Calculated properties

- pseudocubic Si3P4 [P-43m]: r²SCAN largest shear thickness coupling k2 0.1 %, largest clamped film e31f 0.10 C/m², largest harvesting figure 0.09 GPa